Computed values

| Crystal | Space group | System | Functional | Electronic heat capacity coefficient γ [mJ/(mol K²)] | experimental value |
|---|---|---|---|---|---|
| CoSn2 | I4/mcm | - | PBEsol+DMFT | 4.680 | - |
| HfNi2Si2 | I4/mmm | - | PBEsol+DMFT | 5.745 | - |
| Hf4Zr4Ir4CoNi3 | P-43m | - | PBEsol+DMFT | 45.87 | - |
| Nb2MoCo | Fm-3m | (110) surface, 4.4 Å film | PBEsol+DMFT | 25.424 | - |
| MnSi2 | - | thin (001)-oriented layer, about 15 Å thick, with Ge for the outermost Si | PBEsol+DMFT | 14.409 | - |
| NbNiCo4 | F-43m | - | PBEsol+DMFT | 77.52 | - |
| Mn3Fe4Co | Pmm2 | - | PBEsol+DMFT | 33.368 | - |
| FeAlSn | I4mm | +1.5% biaxial strain in the (001) plane | PBEsol+DMFT | 36.06 | - |
| Mo2B | P-31m | - | PBEsol+DMFT | 3.684 | Mo2B (I4/mcm): Sommerfeld coefficient 8.52 mJ/(mol K²) |
| VWSi2C4 | P3m1 | - | PBEsol+DMFT | 6.488 | - |
| HfTa2Nb2 | - | thin (0001)-oriented layer, about 10 Å thick (on the ordered crystal's own axes), with V for the outermost Ta | PBEsol+DMFT | 43.710 | - |
| TiV2C2 | Immm | (010) slab, 4.0 Å film | PBEsol+DMFT | 14.270 | - |
| Hf5Ru | P4/mmm | on the lattice of Nb5Ru | PBEsol+DMFT | 18.930 | - |
| MoAl8 | I4/mmm | - | PBEsol+DMFT | 12.807 | - |
| MnSi6 | Cmcm | - | PBEsol+DMFT | 7.203 | - |
| NbVN2 | P3m1 | on the lattice of NbAlN2 | PBEsol+DMFT | 9.676 | - |
| CaPd2SiAs | Fmm2 | - | PBEsol+DMFT | 4.840 | - |
| MgNb2Pt4Zn | R-3m | - | PBEsol+DMFT | 13.840 | - |
| Ti2FeRh | Fm-3m | - | PBEsol+DMFT | 13.532 | - |
| Sc2TiC2 | C2/m | on the lattice of Sc2MnC2 | PBEsol+DMFT | 8.290 | - |
| RuIrO4 | I41md | - | PBEsol+DMFT | 10.380 | - |
| V2CSn | R-3m | - | PBEsol+DMFT | 9.984 | - |
| Ag2NiAu | Cmmm | - | PBEsol+DMFT | 9.676 | - |
| ScHfTi2N4 | P2/m | - | PBEsol+DMFT | 8.184 | - |
| CrMn2Si | Fm-3m | - | PBEsol+DMFT | 11.792 | - |
| Ca2Co4B4ON | Cmmm | - | PBEsol+DMFT | 21.40 | - |
| Fe3Ga | Cmcm | - | PBEsol+DMFT | 85.92 | - |
| AgCu2O4 | P-1 | P-1 order with 67% unlike pairs | PBEsol+DMFT | 9.492 | - |
| Pt3PdTe8 | R-3m | - | PBEsol+DMFT | 8.88 | - |
| PtNiAgAl3 | P4mm | - | PBEsol+DMFT | 4.134 | - |
| ScNi2Pt2Au | Imm2 | +0.8% biaxial strain in the (001) plane | PBEsol+DMFT | 18.966 | - |
| Co4Pt | Immm | - | PBEsol+DMFT | 92.60 | - |